Calculated properties

Q: What does DFT (LDA) give for CdCl2-type cobalt(II) chloride?
A: The cell volume (hexagonal axes) is 162.4 Å³ and the number of atoms in the cell is 9.

Task: estimate the r²SCAN+rVV10 result for monoclinic NpHI6 in C2/m, #12.
Answer: unit cell volume (16 atoms) 624.3 Å³